Simulation summary

[DFT-r2SCAN] α-Na2B12H12: DOS effective mass m_d* of the conduction band = 0.55 mₑ, effective density of states at the conduction band edge at 300 K = 1e+19 cm^-3, energy separation to the next conduction band = 0.77 eV, hole eff. mass = 7.7 mₑ, hole density-of-states effective mass = 18 mₑ, effective DOS N_v (T = 300 K) = 1.9e+21 cm^-3
[DFT-r2SCAN] cerussite (PbCO3) (Pnma): DOS effective mass m_d* of the conduction band = 0.65 mₑ, effective density of states at the conduction band edge at 300 K = 1.3e+19 cm^-3, energy separation to the next conduction band = 0.74 eV, hole eff. mass = 1.9 mₑ, hole density-of-states effective mass = 3.5 mₑ, effective DOS N_v (T = 300 K) = 1.6e+20 cm^-3
[DFT-r2SCAN] monoclinic RuSr2TlO6 (C2/m): DOS effective mass m_d* of the conduction band = 0.54 mₑ, effective density of states at the conduction band edge at 300 K = 9.9e+18 cm^-3, E(next same-spin CB) − E(lowest CB) = 0.52 eV, hole eff. mass = 2.5 mₑ, hole density-of-states effective mass = 2.4 mₑ, effective DOS N_v (T = 300 K) = 9.1e+19 cm^-3
[r²SCAN+rVV10] trigonal NbLiCsCl6 (P-31c): DOS effective mass m_d* of the conduction band = 7.7 mₑ, effective density of states at the conduction band edge at 300 K = 5.4e+20 cm^-3, E(next same-spin CB) − E(lowest CB) = 0.00 eV, absolute energy difference between the majority- and minority-spin conduction band edges = 0.44 eV, hole eff. mass = 22 mₑ, hole density-of-states effective mass = 14 mₑ
[r²SCAN+rVV10] triclinic ZrCu2AgCl8 (P-1): DOS effective mass m_d* of the conduction band = 6.4 mₑ, effective density of states at the conduction band edge at 300 K = 4e+20 cm^-3, E(next same-spin CB) − E(lowest CB) = 1.83 eV, hole eff. mass = 11 mₑ, hole density-of-states effective mass = 9.6 mₑ, effective DOS N_v (T = 300 K) = 7.5e+20 cm^-3
[r²SCAN+rVV10] rhombohedral PtO2 (R-3m): DOS effective mass m_d* of the conduction band = 3.3 mₑ, effective density of states at the conduction band edge at 300 K = 1.5e+20 cm^-3, energy separation to the next conduction band = 1.40 eV, hole eff. mass = 3.2 mₑ, hole density-of-states effective mass = 6.9 mₑ, effective DOS N_v (T = 300 K) = 4.6e+20 cm^-3
[DFT-r2SCAN] Rb2RhF5 (P4/mmm): DOS effective mass m_d* of the conduction band = 3.2 mₑ, effective density of states at the conduction band edge at 300 K = 1.5e+20 cm^-3, energy separation to the next conduction band = 1.93 eV, hole eff. mass = 14 mₑ, hole density-of-states effective mass = 21 mₑ, effective DOS N_v (T = 300 K) = 2.3e+21 cm^-3
[DFT-r2SCAN] CaLa2Ta2N6 (I4/mmm): DOS effective mass m_d* of the conduction band = 0.59 mₑ, effective density of states at the conduction band edge at 300 K = 1.1e+19 cm^-3, energy separation to the next conduction band = 0.09 eV, hole eff. mass = 0.82 mₑ, hole density-of-states effective mass = 1.8 mₑ, effective DOS N_v (T = 300 K) = 5.9e+19 cm^-3
[r²SCAN+rVV10] orthorhombic Sn2Ba5P6 (Pbam): DOS effective mass m_d* of the conduction band = 0.27 mₑ, effective density of states at the conduction band edge at 300 K = 3.5e+18 cm^-3, energy separation to the next conduction band = 0.27 eV, hole eff. mass = 0.69 mₑ, hole density-of-states effective mass = 2.1 mₑ, effective DOS N_v (T = 300 K) = 7.6e+19 cm^-3
[DFT-r2SCAN] triclinic BiAg3Sb2S6 (P-1): DOS effective mass m_d* of the conduction band = 1.3 mₑ, effective density of states at the conduction band edge at 300 K = 3.7e+19 cm^-3, energy separation to the next conduction band = 0.08 eV, hole eff. mass = 0.67 mₑ, hole density-of-states effective mass = 0.66 mₑ, effective DOS N_v (T = 300 K) = 1.4e+19 cm^-3
[r²SCAN+rVV10] orthorhombic CsP7 (Pbcm): DOS effective mass m_d* of the conduction band = 2.9 mₑ, effective density of states at the conduction band edge at 300 K = 1.2e+20 cm^-3, energy separation to the next conduction band = 0.00 eV, hole eff. mass = 0.84 mₑ, hole density-of-states effective mass = 0.99 mₑ, effective DOS N_v (T = 300 K) = 2.5e+19 cm^-3
[r²SCAN+U] cubic FeRb3F6 (Fm-3m): DOS effective mass m_d* of the conduction band = 46 mₑ, effective density of states at the conduction band edge at 300 K = 7.7e+21 cm^-3, E(next same-spin CB) − E(lowest CB) = 0.00 eV, hole density-of-states effective mass = 42 mₑ, effective DOS N_v (T = 300 K) = 6.8e+21 cm^-3, VB1–VB2 splitting in the spin channel of the VBM = 0.00 eV
[DFT-r2SCAN] rhombohedral Cu3MgO6H6Cl2 (R-3m): DOS effective mass m_d* of the conduction band = 19 mₑ, effective density of states at the conduction band edge at 300 K = 2.1e+21 cm^-3, E(next same-spin CB) − E(lowest CB) = 0.20 eV, hole eff. mass = 13 mₑ, hole density-of-states effective mass = 9.4 mₑ, effective DOS N_v (T = 300 K) = 7.3e+20 cm^-3
[r²SCAN+U] monoclinic CoCd2BaF8 (P2/m): DOS effective mass m_d* of the conduction band = 0.33 mₑ, effective density of states at the conduction band edge at 300 K = 4.8e+18 cm^-3, E(next same-spin CB) − E(lowest CB) = 1.37 eV, absolute energy difference between the majority- and minority-spin conduction band edges = 0.09 eV, hole eff. mass = 19 mₑ, hole density-of-states effective mass = 11 mₑ
[DFT-r2SCAN] orthorhombic MoBi2O6 (Pbca): DOS effective mass m_d* of the conduction band = 0.99 mₑ, effective density of states at the conduction band edge at 300 K = 2.5e+19 cm^-3, energy separation to the next conduction band = 0.00 eV, hole eff. mass = 2.7 mₑ, hole density-of-states effective mass = 8.7 mₑ, effective DOS N_v (T = 300 K) = 6.4e+20 cm^-3
[r²SCAN+rVV10] tetragonal Cd2K3Cl7 (I4/mmm): DOS effective mass m_d* of the conduction band = 0.56 mₑ, effective density of states at the conduction band edge at 300 K = 1.1e+19 cm^-3, energy separation to the next conduction band = 1.19 eV, hole eff. mass = 2.1 mₑ, hole density-of-states effective mass = 11 mₑ, effective DOS N_v (T = 300 K) = 9.1e+20 cm^-3
[r²SCAN+rVV10] Cs6BrF5 (C2/m): DOS effective mass m_d* of the conduction band = 0.41 mₑ, effective density of states at the conduction band edge at 300 K = 6.7e+18 cm^-3, energy separation to the next conduction band = 1.00 eV, hole eff. mass = 2.1 mₑ, hole density-of-states effective mass = 13 mₑ, effective DOS N_v (T = 300 K) = 1.2e+21 cm^-3
[r²SCAN+rVV10] orthorhombic CuErBaSe3 (Cmcm): DOS effective mass m_d* of the conduction band = 0.61 mₑ, effective density of states at the conduction band edge at 300 K = 1.2e+19 cm^-3, energy separation to the next conduction band = 0.50 eV, hole eff. mass = 0.70 mₑ, hole density-of-states effective mass = 0.77 mₑ, effective DOS N_v (T = 300 K) = 1.7e+19 cm^-3
[DFT-r2SCAN] Ba3SrPa2O9 (C2): DOS effective mass m_d* of the conduction band = 21 mₑ, effective density of states at the conduction band edge at 300 K = 2.4e+21 cm^-3, energy separation to the next conduction band = 0.01 eV, hole eff. mass = 2.7 mₑ, hole density-of-states effective mass = 5.3 mₑ, effective DOS N_v (T = 300 K) = 3.1e+20 cm^-3
[DFT-r2SCAN] tetragonal Na3H2At (I4/mmm): DOS effective mass m_d* of the conduction band = 0.84 mₑ, effective density of states at the conduction band edge at 300 K = 1.9e+19 cm^-3, energy separation to the next conduction band = 0.85 eV, hole eff. mass = 1.1 mₑ, hole density-of-states effective mass = 1.6 mₑ, effective DOS N_v (T = 300 K) = 5.3e+19 cm^-3
[r²SCAN+rVV10] rhombohedral CeBr2 (R3m): DOS effective mass m_d* of the conduction band = 19 mₑ, effective density of states at the conduction band edge at 300 K = 2e+21 cm^-3, E(next same-spin CB) − E(lowest CB) = 0.07 eV, absolute energy difference between the majority- and minority-spin conduction band edges = 0.36 eV, hole eff. mass = 2.3 mₑ, hole density-of-states effective mass = 3.5 mₑ
[DFT-r2SCAN] triclinic In2Zn3O6 (P1): DOS effective mass m_d* of the conduction band = 0.20 mₑ, effective density of states at the conduction band edge at 300 K = 2.2e+18 cm^-3, energy separation to the next conduction band = 1.35 eV, hole eff. mass = 2.1 mₑ, hole density-of-states effective mass = 3.9 mₑ, effective DOS N_v (T = 300 K) = 1.9e+20 cm^-3
[DFT-r2SCAN] K3LuV2O8 (P-3m1): DOS effective mass m_d* of the conduction band = 2.9 mₑ, effective density of states at the conduction band edge at 300 K = 1.3e+20 cm^-3, energy separation to the next conduction band = 0.00 eV, hole eff. mass = 4.5 mₑ, hole density-of-states effective mass = 11 mₑ, effective DOS N_v (T = 300 K) = 9.5e+20 cm^-3
[r²SCAN+rVV10] monoclinic BiK3Br6 (P21/c): DOS effective mass m_d* of the conduction band = 2.6 mₑ, effective density of states at the conduction band edge at 300 K = 1e+20 cm^-3, energy separation to the next conduction band = 0.00 eV, hole eff. mass = 4.9 mₑ, hole density-of-states effective mass = 6.7 mₑ, effective DOS N_v (T = 300 K) = 4.4e+20 cm^-3